GeS₂ (germanium(IV) sulfide) [Fdd2, no. 43] was studied in DFT-PBEsol, where its unit cell volume equals 1980 Å³ and its number of atoms in the cell equals 72.

LiSr4TaNb2O12 [I4/mmm] was studied in DFT-PBEsol, where its cell volume V (40 atoms) equals 513.8 Å³.

rubidium copper cobalt oxide (RbCuCoO₂) [Pbcn, no. 60] was studied in r2SCAN+U, where its cell volume V (Z = 4) equals 353.2 Å³.

Within DFT (r2SCAN), Ti2PdSi2 [P4/mbm] is found to have a volume of the unit cell of 147.1 Å³, a number of atoms in the cell of 10 and a volume per atom of 14.71 Å³.

Within DFT (r2SCAN), intermetallic YMg₂Ga₄ [C2/c, no. 15] is found to have a unit cell volume of 559.2 Å³ and a number of formula units Z of 4.

Within DFT-PBEsol, Mn2InB2 [Cmmm] is found to have a volume of the conventional unit cell of 101.8 Å³ and a number of atoms in the cell of 10.

barium manganese copper arsenide (BaMn₂Cu₂As₃) [P-4m2, no. 115] was studied in DFT (r2SCAN), where its unit cell volume equals 161.3 Å³ and its number of atoms in the cell equals 8.

cesium rubidium copper bromide (Cs₂RbCu₂Br₆) [P-1, no. 2] was studied in r2SCAN+U+rVV10, where its cell volume equals 395.9 Å³, its number of atoms in the cell equals 11 and its volume per atom equals 35.99 Å³.

intermetallic RuCoNiAl₃ [P4mm, no. 99] was studied in hybrid DFT (HSE06), where its cell volume equals 72.59 Å³ and its number of atoms in the cell equals 6.

hafnium zirconium ruthenium antimonide (Hf₃Zr₃RuSb₂) [P-62m, no. 189] was studied in DFT (r2SCAN), where its volume of the conventional unit cell (9 atoms) equals 192.0 Å³.

Within DFT (r2SCAN), Ag₂Ga₂GeO₆ [C2/m, no. 12] is found to have a cell volume V of 279.3 Å³, a number of formula units Z of 2 and a volume per atom of 12.70 Å³.

Within DFT-PBE, Sn2Ge4Se3Te3 [Cm] is found to have a unit cell volume (24 atoms) of 684.4 Å³.

intermetallic Ba₈RhPd₂ [C2/m, no. 12] was studied in r2SCAN+rVV10, where its unit-cell volume equals 1042 Å³ and its number of formula units Z equals 2.

Within DFT-PBEsol, Li₂PbGeSe₄ [I-42m, no. 121] is found to have a volume of the unit cell of 371.5 Å³, a number of formula units Z of 2 and a volume per atom of 23.22 Å³.

1T-vanadium ditelluride was studied in HSE06+D3(BJ), where its unit-cell volume (3 atoms) equals 71.52 Å³.

zirconium chromium nitride (ZrCrN) [P4/nmm, no. 129] was studied in DFT (r2SCAN), where its volume of the unit cell (6 atoms) equals 72.88 Å³.

Within PBE+U, tungsten chromium oxide (WCrO₆) [P4mm, no. 99] is found to have a unit cell volume (Z = 1) of 112.6 Å³ and a volume per atom of 14.08 Å³.

Within PET-OMat-S (machine-learned potential), HfGeO₄ (hafnium germanate) [Cmmm, no. 65] is found to have a unit cell volume (12 atoms) of 135.1 Å³.

Within r2SCAN+rVV10, zinc beryllium telluride (ZnBeTe₂) [P-4m2, no. 115] is found to have a unit cell volume of 100.7 Å³ and a number of formula units Z of 1.

Within PET-OMat-S (machine-learned potential), intermetallic Ti₂IrCu [P2₁/m, no. 11] is found to have a cell volume V of 120.1 Å³ and a number of atoms in the cell of 8.

FeHfF6 [Immm] was studied in r2SCAN+U, where its volume of the conventional unit cell equals 268.8 Å³, its number of formula units Z equals 2 and its volume per atom equals 16.80 Å³.

Ga₇AlN₂P₆ [R3m, no. 160] was studied in DFT-PBE, where its unit cell volume (hexagonal axes) equals 882.6 Å³ and its number of formula units Z equals 3.

Within DFT (r2SCAN), platinum indium germanide (Pt₄InGe₃) [Cmc2₁, no. 36] is found to have a conventional cell volume of 546.9 Å³ and a number of atoms in the cell of 32.

Within GFN1-xTB (tight binding), indium gallium aluminum arsenide (InGaAl₄As₆) [C222, no. 21] is found to have a volume of the unit cell of 543.0 Å³ and a number of atoms in the cell of 24.

cesium potassium rubidium telluride (CsKRb₂Te₂) [P-3m1, no. 164] was studied in TM, where its unit cell volume (6 atoms) equals 248.3 Å³.

cobalt palladium chloride (CoPdCl₆) [R-3, no. 148] was studied in r2SCAN+U, where its cell volume V (hexagonal axes, Z = 3) equals 506.6 Å³.

Within r2SCANh, chalcopyrite copper aluminum telluride is found to have a volume of the unit cell (Z = 4) of 437.8 Å³ and a volume per atom of 27.36 Å³.

Within r2SCAN+rVV10, intermetallic ScRhPt₂ [P4/mmm, no. 123] is found to have a unit cell volume (Z = 1) of 60.90 Å³.

Within TM, LaSi₂Sb [P4/mmm, no. 123] is found to have a cell volume V of 86.32 Å³ and a number of formula units Z of 1.

Within LAK, scandium tantalum ruthenium silicide (Sc₂TaRu₃Si₃) [Amm2, no. 38] is found to have a unit-cell volume of 279.6 Å³ and a number of atoms in the cell of 18.

cesium lithium oxide (CsLiO) [P4/nmm, no. 129] was studied in PET-OMat-S (machine-learned potential), where its unit-cell volume (Z = 2) equals 116.5 Å³ and its volume per atom equals 19.41 Å³.

Ti₂CN [C2/m, no. 12] was studied in DFT-PBEsol, where its unit-cell volume (16 atoms) equals 153.9 Å³ and its volume per atom equals 9.622 Å³.